First-principles data

At the r2SCAN+rVV10 level, SrZrGe2O7 [P21/c] shows a conventional cell volume of 618.2 Å³, a number of formula units Z of 4 and a volume per atom of 14.05 Å³.